{"formula": "Ti2GaGe3", "sg": "Amm2", "case": "+0.8% biaxial strain in the (001) plane", "xc": "HSE06 hybrid DFT", "energy relative to the unstrained structure [meV atom⁻¹]": 1.879, "direction-averaged in-plane stress σip (positive for tension) [GPa]": 2.325}
{"formula": "Ba3Bi2", "sg": "R-3c", "xc": "GGA-PBEsol", "bulk modulus K [GPa]": 21}
{"formula": "FeGaRh2O6", "sg": "R3", "xc": "r²SCAN+U", "shear modulus G [GPa]": 95, "elastic modulus [GPa]": 252}
{"formula": "Zn6S3Se2Te", "sg": "P3m1", "case": "(0001) plane strained biaxially by +1.5%", "xc": "GGA-PBEsol", "lowest optical-branch frequency at the BZ center (negative for an imaginary mode) [1/cm]": 31.48}
{"formula": "Y6SnTe3Se2", "sg": "C2/m", "xc": "r²SCAN+rVV10", "elastic modulus c46 [GPa]": 25.0}
{"formula": "RuCuAgF6", "sg": "P42nm", "xc": "HSE06 hybrid DFT", "calculated minimum direct energy gap [eV]": 0.79}
{"formula": "BiAl(PO4)2", "sg": "C2/m", "xc": "HSE06 hybrid DFT", "calculated minimum direct energy gap [eV]": 5.43, "calculated Eg (with SOC) [eV]": 4.35, "calculated spin-orbit-corrected direct band-gap energy [eV]": 4.50}
{"formula": "4Hb-TaS2", "case": "(0001) plane strained biaxially by +1%", "xc": "r²SCAN+D3(BJ)", "unit cell dimension a [Å]": 3.375, "cell length c [Å]": 23.71, "ρ [g/cm^3]": 6.958, "average nearest-neighbor distance [Å]": 2.473, "minimum distance from S to its nearest neighbors [Å]": 2.467, "longest S–neighbour distance in the first coordination sphere [Å]": 2.479, "lab value": "unstrained TaS2 (4Hb, P63/mmc): a = 3.332, c = 23.62 Å; unstrained TaS2 (hexagonal): density 6.86 g/cm³ (298 K)"}
{"formula": "SnGeS3", "sg": "P21/c", "case": "Ge vacancy (VGe), Δμ at the growth limit of lowest defect ΔHf", "xc": "r²SCAN+rVV10 with HSE06 band edges", "remark": "further charges may be stable", "E_f(q = +2, EF = E_VBM) [eV]": 1.27, "E_f(q = 0, EF = E_VBM) [eV]": 2.37, "E_f(q = -1, EF = E_VBM) [eV]": 3.48, "E_f(q = -2, EF = E_VBM) [eV]": 3.68, "E_f(q = -4, EF = E_VBM) [eV]": 5.30}
{"formula": "Zn5Hg3S5Se3", "sg": "P3m1", "case": "(0001) plane strained biaxially by +2.4%", "xc": "r2SCAN meta-GGA", "remark": "without LO-TO splitting", "highest optical phonon frequency at Γ [1/cm]": 325}
{"formula": "tetragonal Mo3B2 (100) on rhombohedral Bi4Se3 (0001)", "xc": "r²SCAN+rVV10", "work of separation per unit area [J m⁻²]": 2.50, "shortest nearest-neighbour distance across the interface [Å]": 2.15, "CPD [eV]": -1.11}
{"formula": "VMg2N2", "sg": "P-3m1", "xc": "r2SCAN meta-GGA", "bulk modulus K [GPa]": 104}
{"formula": "Pt2HoSi2", "sg": "P4/nmm", "xc": "r2SCAN meta-GGA", "reflectance trough wavelength [nm]": 460, "reflectance at the dip [%]": 35}
{"formula": "TaTi7N8", "sg": "Fm-3m", "xc": "r2SCAN meta-GGA", "average Bader volume per Ti atom [Å^3]": 7.8, "average Bader volume per Ta atom [Å^3]": 10.3, "average Bader volume per N atom [Å^3]": 11.2}
{"formula": "(100)-oriented AlGaZnGeP4 surface", "sg": "I-4", "xc": "r²SCAN+rVV10", "surface energy γ [J m⁻²]": 1.26}
{"formula": "non-crystalline Al0.65Si0.35O0.89N0.52", "xc": "r²SCAN+rVV10", "remark": "a learned potential made the glass", "phonon heat capacity Cv(500 K) in the harmonic approximation [J g⁻¹ K⁻¹]": 0.992, "phonon heat capacity Cv(600 K) in the harmonic approximation [J g⁻¹ K⁻¹]": 1.05}
{"formula": "Bi2O9S2", "sg": "P-1", "case": "electron carriers", "xc": "r²SCAN+SOC", "remark": "The electrons are so heavy that they may hop rather than move in bands, which the calculation assumes", "absolute Seebeck coefficient S(T = 900 K) at doping level N = 1e+18 cm⁻³ [uV/K]": -710, "absolute Seebeck coefficient S(T = 900 K) at doping level N = 1e+19 cm⁻³ [uV/K]": -512, "absolute Seebeck coefficient S(T = 900 K) at doping level N = 1e+20 cm⁻³ [uV/K]": -312, "absolute Seebeck coefficient S(T = 900 K) at doping level N = 1e+21 cm⁻³ [uV/K]": -104}
{"formula": "MnCo3La4O12", "sg": "P-1", "case": "at T = 300 K", "xc": "r²SCAN+U", "upper cut-off frequency enclosing 50% of the integrated spectral thermal conductivity κ(ω) [1/cm]": 60, "upper cut-off frequency enclosing 90% of the integrated spectral thermal conductivity κ(ω) [1/cm]": 268}
{"formula": "AgTlGeF6", "sg": "P312", "xc": "BLYP", "volume per atom [Å^3/atom]": 19.6}
{"formula": "Co2Pd6Ni", "sg": "Fmmm", "case": "(001) surface, 11.4 Å film", "xc": "HSE06 hybrid DFT", "calculated band gap [eV]": 0.00}
{"formula": "BeSe", "sg": "P42/mnm", "xc": "r2SCAN meta-GGA", "me* (DOS) [m_e]": 0.72, "NC (300 K) [per cm³]": 1.5e+19, "ΔE to next CB [eV]": 2.05, "effective mass of holes [m_e]": 0.63, "hole DOS effective mass [m_e]": 1.6, "NV (300 K) [per cm³]": 5.2e+19}
{"formula": "Fe3AlSi2", "sg": "P4/mmm", "xc": "r2SCAN meta-GGA", "plasma energy ħω_p [eV]": 4.9, "⟨v_F²⟩^(1/2) [×10⁶ m/s]": 0.41, "N(EF) for both spins [per eV per atom]": 0.57, "λe-ph": 0.20, "transport e-ph coupling strength (λtr)": 0.23, "energy below which phonons contribute 50% of the transport coupling constant λtr [meV]": 32}
{"formula": "MgSrBaAsP", "sg": "Cmc21", "xc": "r²SCAN+SOC", "intrinsic carrier concentration at 600 K [per cm³]": 1.8e+14, "intrinsic carrier concentration at 900 K [per cm³]": 2.5e+16}
{"formula": "ULi4O5", "sg": "I4/m", "case": "O vacancy (VO), 8h position, fractional coordinates 0.09, 0.71, 0", "xc": "r²SCAN with HSE06 band edges", "ZPL energy for hole capture by the +1 charge state [eV]": 2.10, "relaxation energy for hole capture in charge state +1 [eV]": 0.85, "average vibrational quantum for hole capture by a center of charge +1 [meV]": 84, "lower bound on the Huang–Rhys factor S for hole capture in charge state +1": 10.1, "classical hole capture barrier from the configuration coordinate diagram (initial charge +1) [eV]": 0.46, "PL peak position for radiative hole capture by the +1 charge state [eV]": 1.25}